Within DFT-r2SCAN, BaSr3O4 [Cmmm] is found to have an axial thermal expansivity (1/a)(da/dT) at room temperature of 12.0 10⁻⁶/K, a thermal expansion coefficient along the b axis at room temperature of 14.1 10⁻⁶/K and a coefficient of thermal expansion (CTE) in the c direction at room temperature of 14.2 10⁻⁶/K.